Within HSE06 hybrid DFT, C14H17NO2 in #4 is found to have a theoretical least direct gap of 5.59 eV and a theoretical band gap with spin-orbit coupling of 5.55 eV.
Ca2Ni3RhSi4 in #115 was studied in r2SCAN meta-GGA, where its unscreened plasma energy of free electrons equals 4.33 eV, its least unscreened plasma energy over polarisations equals 2.74 eV, its lowest plasmon equals 16.99 eV, its plasmonic quality −ε1/ε2 at 633 nm equals 0.39, its sunlight absorbed by an opaque piece equals 38 % and its daylight through a 10 nm film equals 33 %.
LaPdIn in #62 was studied in r2SCAN meta-GGA, where its interband ε2 (0.5 eV) equals 44, its interband ε2 (0.75 eV) equals 40, its interband ε2 (1 eV) equals 41, its interband ε2 (1.25 eV) equals 37, its interband ε2 (1.5 eV) equals 29 and its interband ε2 (2 eV) equals 19.
Within r²SCAN+rVV10, Na3ScNp2Se6 in #12 is found to have a mean Bader charge (Na) of 0.86 e, a mean Bader charge (Sc) of 1.81 e, a mean Bader charge (Np) of 1.78 e and a mean Bader charge (Se) of -1.33 e.